Computed values

compound & symmetry & theory & cell volume [Å³] & number of atoms in the cell & volume per atom [Å³] \\
\hline
PdPt5Cu4 & P2/m & PET-OMat-S (machine-learned potential) & 142.3 & 10 & 14.23 \\